DFT results

At the DFT (r2SCAN) level, Sr₂ZrPt₄Ga₃ intermetallic (P-4m2, No. 115) shows a plasma frequency of 3.09 eV, a rms Fermi velocity of 3.22 ×10⁵ m/s, a resistivity times mean free path of 18.5 ×10⁻¹⁶ Ω m², a lowest plasma frequency of 1.54 eV, a highest plasma frequency of 3.62 eV and a resistivity times mean free path along best axis of 13.3 ×10⁻¹⁶ Ω m².